## Mn$_{3}$Cs$_{2}$Se$_{4}$ (Ibam, no. 72)
r2SCAN+rVV10 results
E$_{hull}$: 0.0 meV/atom
atomisation energy per atom: 3.76 eV per atom
ρ: 4.77 g/cc

## Ag$_{5}$PO$_{4}$Se (P4/nmm, no. 129), conduction electrons
r2SCAN + SOC results
remark: The undoped crystal's own electrons and holes change the coefficient by 10 μV/K or more up to 10¹⁸ per cm³ at 600 K and up to 10¹⁹ at 900 K, and the second set's often at heavier doping and lower temperature too. Those values hang on the gap, and on giving electrons and holes the same relaxation time. r2SCAN usually makes a gap too narrow. HSE06 gives these bands a gap of 1.34 eV
S at carrier concentration 1e+18 cm⁻³ and T = 600 K: -417 μV/K
S at carrier concentration 1e+19 cm⁻³ and T = 600 K: -239 μV/K
S at carrier concentration 1e+20 cm⁻³ and T = 600 K: -91 μV/K

## Al$_{4}$PtGe (P4/mmm, no. 123), (101) face, thickness t = 6.9 Å
DFT-r2SCAN results
E$_{surf}$: 0.97 J m⁻²

## TiNpLi$_{2}$S$_{4}$ (P2/m, no. 10)
r2SCAN shifted to the HSE06 gap results
calculated offset of the absorption onset above the band gap: 0.30 eV
photon energy hν at the 10 per micron onset of direct absorption: 0.52 eV
linear absorption coefficient (direct transitions, 589 nm): 5.9 per μm
theoretical maximum power conversion efficiency of a 0.5 μm thick solar cell from direct absorption: 0.7 %

## Au$_{2}$S (Pn$\bar{3}$m, no. 224), +1.6% [111] uniaxial strain, lateral dimensions fixed
DD-r2SCANH results
calculated lowest direct band-gap energy E$_{dir}$: 3.227 eV

## sapphire (Al$_{2}$O$_{3}$), C-Ge pair (CAl–GeAl)
DFT-HSE06 results
remark: C_Al–Ge_Al(-2) has rearranged away from the named sites; the host may rearrange around C_Al–Ge_Al(-2)
E$_{b}$ (isolated defects minus complex) for $\mathrm{C_{Al}}^{1-}$ + $\mathrm{Ge_{Al}}^{1-}$ ⇌ ($\mathrm{C_{Al}}$–$\mathrm{Ge_{Al}}$)$^{2-}$: 1.72 eV

## PtNi2Si4 (R-3m), at 3 GPa
DFT-r2SCAN results
lowest q = 0 optical phonon frequency ν$_{opt}$ (minus sign if imaginary): 73.51 cm-1

## orthorhombic B19 NiTi
DFT-r2SCAN results
remark: without LO-TO splitting
highest phonon wavenumber at q = 0 (without LO–TO splitting): 266 cm-1

## La2Rh4Sn3 (Cmce)
DFT-r2SCAN results
EFG V$_{zz}$ (La): -7.23 ×10²¹ V/m²
La-site field-gradient asymmetry parameter: 0.20
unsigned quadrupole coupling constant (QCC) of La: 36.0 MHz
highest zero-field quadrupole resonance frequency of the La nuclei: 7.69 MHz

## Fe$_{9}$Si (I4$_{1}$/a, no. 88), double counting: fixed, bands: pbesol, kelvin: 600
PBEsol+DMFT at 600 K with a fixed double counting, paramagnetic results
paramagnetic DMFT band gap: 0.0 eV
DMFT long-time local moment along one axis in the paramagnetic state, maximum over sites: 2.07 μ_B
largest instantaneous local magnetic moment along one axis from DMFT: 2.47 μ_B

## InZn$_{4}$Pd$_{3}$La$_{2}$ (P$\bar{4}$m2, no. 115)
DFT-r2SCAN results
450 nm reflectance: 51 %
550 nm reflectance: 57 %
633 nm reflectance: 62 %
650 nm reflectance: 64 %

## SnIn$_{2}$MgO$_{6}$ (R3, no. 146), [1$\bar{1}$00] axis strained uniaxially by +1%
DFT-PBEsol results
lowest q = 0 optical phonon frequency ν$_{opt}$ (minus sign if imaginary): 132.8 cm-1
mean electronic dielectric constant ε$_{∞}$: 4.531
long-wavelength refractive index n$_{∞}$ averaged over polarisation directions: 2.129